DFT results

Within r²SCAN, ZrIr₄Sn₆ [I4̄2m, #121] (remark: metallic, and in good metals electrons carry most of the heat) is found to have a bulk over shear modulus of 2.57, a longitudinal sound speed of 4.38 km/s, a transverse sound speed of 2.22 km/s, a mean sound speed of 2.48 km/s, a Debye temperature of 268 K and a minimum lattice thermal conductivity of 0.64 W/(m K). Within r2SCAN+rVV10, Nd₅Bi₃ [P6₃/mcm, #193] is found to have a reflectance (450 nm) of 43 %, a reflectance (550 nm) of 36 %, a reflectance (633 nm) of 41 % and a reflectance (650 nm) of 42 %.